Simulation summary

When HfAs (P4/nmm) is calculated with PET-MAD-S 1.6 (machine-learned potential), the unit-cell volume is 77.98 Å³, the number of formula units Z is 2 and the volume per atom is 19.49 Å³.
We ran r2SCAN on ordered Cd0.5Hg0.5S0.25Se0.75 (P3m1) and found that its conventional cell volume is 226.5 Å³, its number of atoms in the cell is 8 and its volume per atom is 28.32 Å³.
When BaAl4GeSi2 (P4/mmm) is calculated with optB88-vdW, the volume of the conventional unit cell (8 atoms) is 177.2 Å³.
We ran r2SCAN on Y4In3GaSe2 (Pm) and found that its unit cell volume is 251.0 Å³, its number of formula units Z is 1 and its volume per atom is 25.10 Å³.
We ran PBE on Ga2AlSb3 (P3m1) and found that its unit cell volume (Z = 2) is 359.6 Å³.
We ran r2SCAN on Hg3STe2 (Imm2) and found that its conventional cell volume (12 atoms) is 386.3 Å³ and its volume per atom is 32.19 Å³.
We ran HSE06 on BiScTe3 (R3m) and found that its unit cell volume (hexagonal axes) is 494.3 Å³ and its number of formula units Z is 3.
We ran PBEsol on In2AlGaN3As (Amm2) and found that its unit-cell volume (Z = 2) is 253.6 Å³.
We ran HSE06 on AuPd2CuSn2 (P3m1) and found that its cell volume (6 atoms) is 102.2 Å³ and its volume per atom is 17.03 Å³.
We ran r2SCAN on Ba5Al5Sn (P-6m2) and found that its unit-cell volume is 358.2 Å³ and its number of formula units Z is 1.
When CaRhZn (Pnma) is calculated with r2SCAN, the cell volume V (12 atoms) is 228.5 Å³ and the volume per atom is 19.04 Å³.
When In2AlAs3 (I-4m2) is calculated with PBE+D3(BJ), the unit cell volume is 316.0 Å³ and the number of formula units Z is 2.
When ordered Hg0.4Zn0.6S0.6Te0.4 (R3m) is calculated with PBEsol, the unit cell volume (hexagonal axes) is 746.9 Å³, the number of atoms in the cell is 30 and the volume per atom is 24.90 Å³.
We ran SevenNet-0+D3(BJ) (machine-learned potential) on ScSCl (Pmmn) and found that its unit cell volume is 137.0 Å³ and its number of formula units Z is 2.
When Ba2HfO4 (I4/mmm) is calculated with r2SCAN, the volume of the unit cell is 234.1 Å³ and the number of atoms in the cell is 14.
We ran PBE+U on PbMn2ThO6 (Pmc21) and found that its cell volume V (20 atoms) is 256.4 Å³ and its volume per atom is 12.82 Å³.